Hf3ZrSi4 (space group Pm)
functional: DFT-r2SCAN
distance to the convex hull: 1 meV/atom
cohesive energy: 6.32 eV/atom
density of states at the Fermi energy: 0.20 per eV per atom
bare linear specific-heat coefficient γ_b: 3.76 mJ/(mol K²)
density ρ: 8.97 g cm⁻³
spin-orbit-corrected formation energy per atom: -0.889 eV/atom